F$_{8}$MoNaSn$_{2}$ (space group P$\bar{1}$) by HSE06 → calculated band gap 3.42 eV
hexagonal Al$_{3}$Pu by r2SCAN → Pu 6d orbital occupancy per atom 3.3, occupied Pu 6d band center relative to the Fermi level -2.59 eV, Pu 5f orbital occupancy per atom 5.3, occupied Pu 5f band center relative to the Fermi level -0.95 eV, Al 3p orbital occupancy per atom 1.8, occupied Al 3p band center relative to the Fermi level -2.77 eV
Ag$_{2}$MgS$_{4}$Sn (space group I$\bar{4}$) by r2SCAN → E$_{hull}$ 5 meV atom⁻¹, crystal binding energy relative to isolated atoms 3.48 eV atom⁻¹, D$_{calc}$ 4.23 g/cc, ΔH$_{f}$ (incl. SOC) -0.665 eV atom⁻¹
EuGeLi$_{2}$S$_{4}$ (space group I$\bar{4}$2m) by r2SCAN → ΔE$_{f}$ -1.42 eV atom⁻¹
O$_{8}$OsP$_{2}$Tl (space group P$\bar{3}$) by r²SCAN shifted to the HSE06 gap → real part of the refractive index at 589 nm with the electric field perpendicular to c 2.17, refractive index n in the crystallographic c direction at λ = 589 nm 2.10
YAlSe3 (space group Cmc21) by r²SCAN+rVV10 → ΔE$_{f}$ -1.57 eV atom⁻¹
F$_{5}$OSrV (space group Pbcm) by r2SCAN → m$_{h}$* (∥ b) 19 m_0, hole effective mass along [001] 24 m_0, m*$_{h}$,a 27 m_0
copper by vdW-DF-cx → near-Fermi-level density of states (DOS, window half-width ≈ 0.2 eV) 0.287 states/eV per atom, mean carrier speed at the Fermi energy 11.34 10⁵ m/s